DFT results

Crystal & Symmetry & System & Theory & Result \\
\hline
Ga$_2$AsSb & I$\bar{4}$2d & (110) surface plane, t$_{film}$ = 4.2 Å & HSE & average nearest-neighbor distance 2.461 Å; extent of the slab's atomic coordinates along the surface normal 2.921 Å; shortest nearest-neighbor distance 2.403 Å \\
GaIr$_4$Sr$_2$Si$_3$ & P$\bar{4}$m2 & - & r²SCAN & real part of the relative permittivity at 633 nm -2.5; imaginary dielectric function ε$_2$(633 nm) 17 \\
RuMnLaC$_2$ & I$\bar{4}$m2 & ruthenium-99 Mössbauer spectra & r²SCAN & Ru isomer shift δ (vs. Ru metal) -0.08 mm/s; electric quadrupole interaction parameter eQV_zz for ruthenium 0.45 mm/s; electric field gradient V$_{zz}$ at Ru 5.79 ×10²¹ V/m²; asymmetry parameter of the electric field gradient at Ru 0.00 \\
Cs2Li2VTe4 & C222 & - & r2SCAN+rVV10 & mean Bader atomic volume of cesium 39.9 Å³; mean Bader atomic volume of lithium 4.0 Å³; mean Bader atomic volume of vanadium 13.2 Å³; mean Bader atomic volume of tellurium 54.3 Å³ \\